Simulation summary

TM gives Hf2TiRu [P4/mmm] a conventional cell volume of 72.19 Å³ and a number of atoms in the cell of 4. DFT (r2SCAN) predicts that Sc2In2N [R-3m] has a conventional cell volume (hexagonal axes) of 284.8 Å³ and a number of atoms in the cell of 15. DFT (PBEsol) gives hexagonal Laves phase ZrAl₂ a conventional cell volume (Z = 4) of 208.2 Å³. DFT (PBEsol) predicts that Sn3Si4C3 [R3m] has a conventional cell volume (hexagonal axes, 30 atoms) of 528.8 Å³ and a volume per atom of 17.63 Å³. DFT-LDA gives NaCaCdSb [F-43m] a conventional cell volume of 396.2 Å³ and a number of atoms in the cell of 16. r2SCAN+U predicts that monoclinic Mn(AsF₆)F₂ [C2, #5] has a conventional cell volume of 248.8 Å³, a number of atoms in the cell of 20 and a volume per atom of 12.44 Å³. vdW-DF3-opt2 predicts that orthorhombic tin sulfide (SnS) [Ama2, #40] has a conventional cell volume (Z = 4) of 192.6 Å³. PET-OMAD-S (machine-learned potential) predicts that hexagonal intermetallic Mg₂RuGa [P6₃/mmc, #194] has a conventional cell volume of 138.1 Å³ and a number of atoms in the cell of 8. DFT (r2SCAN) gives tetragonal barium ruthenium iridium germanide (BaRuIrGe₂) [I-4m2, #119] a conventional cell volume (10 atoms) of 210.4 Å³ and a volume per atom of 21.04 Å³. EAM (force field) predicts that PdAu5 [Cmmm] has a conventional cell volume (12 atoms) of 199.1 Å³ and a volume per atom of 16.59 Å³. DFT-LDA gives MgPbSnSe3 [P3m1] a conventional cell volume of 146.1 Å³ and a number of atoms in the cell of 6. PET-OMat-S (machine-learned potential) gives ScZr3N4 [Cmmm] a conventional cell volume of 191.5 Å³ and a number of atoms in the cell of 16. DFT (r2SCAN) predicts that orthorhombic intermetallic TaMnIrNi [Pmmm, #47] (remark: doubtful) has a conventional cell volume (Z = 1) of 54.97 Å³. DFT (PBEsol) predicts that cubic CoSe₂ has a conventional cell volume (12 atoms) of 188.7 Å³. PET-MAD-S 1.6 (machine-learned potential) gives α-AgGaO₂ [R-3m, #166] a conventional cell volume (hexagonal axes, 12 atoms) of 143.7 Å³. DFT (r2SCAN) gives triclinic In₂O(PO₄) [P-1, #2] a conventional cell volume of 200.6 Å³, a number of atoms in the cell of 16 and a volume per atom of 12.54 Å³. DFT (r2SCAN) predicts that monoclinic Th₂C₂Sb [C2/c, #15] has a conventional cell volume (20 atoms) of 445.8 Å³ and a volume per atom of 22.29 Å³. DFT (r2SCAN) gives cubic Ba₂CoPO₆ [Fm-3m, #225] a conventional cell volume of 469.0 Å³ and a number of formula units Z of 4. DFT (PBEsol) predicts that orthorhombic InSbO₃ [Pna2₁, #33] has a conventional cell volume (Z = 4) of 361.2 Å³. DFT (PBEsol) predicts that HgZnSe2 [P3m1] has a conventional cell volume (4 atoms) of 102.3 Å³. DFT (PBEsol) gives alpha-NaAlO₂ a conventional cell volume (hexagonal axes, Z = 3) of 114.6 Å³. PBE+D3(BJ) predicts that CrO3 [Ama2] has a conventional cell volume (16 atoms) of 233.1 Å³. PET-OMat-S (machine-learned potential) gives tetragonal ZrO₂ a conventional cell volume of 69.35 Å³ and a number of atoms in the cell of 6. DFT (PBE) predicts that orthorhombic intermetallic SrMg₃Pt₃Sn₂ [Cmcm, #63] has a conventional cell volume (Z = 4) of 824.8 Å³. r2SCAN+rVV10 gives orthorhombic thallium palladium sulfide (Tl₂PdS₂) [Pbam, #55] a conventional cell volume (Z = 2) of 233.4 Å³ and a volume per atom of 23.34 Å³. DFT (r2SCAN) predicts that monoclinic Ti₂Zr₄B₃C [C2, #5] has a conventional cell volume (20 atoms) of 308.9 Å³. MS2 gives Mg2HgSTe2 [Imm2] a conventional cell volume (12 atoms) of 363.1 Å³. DFT (r2SCAN) predicts that cubic intermetallic Sc₂OsIr [Fm-3m, #225] has a conventional cell volume (16 atoms) of 263.2 Å³. DFT (r2SCAN) predicts that CuPt3O4 [Cmmm] has a conventional cell volume (16 atoms) of 197.8 Å³. DFT (PBEsol) gives tetragonal intermetallic WAl₃ [I4/mmm, #139] a conventional cell volume of 119.7 Å³, a number of formula units Z of 2 and a volume per atom of 14.96 Å³. AM05 predicts that wurtzite ZnO [P63mc] has a conventional cell volume (4 atoms) of 47.63 Å³. BEEF-vdW predicts that Mg4Cl3FAt4 [I-42m] has a conventional cell volume of 727.5 Å³ and a number of formula units Z of 2.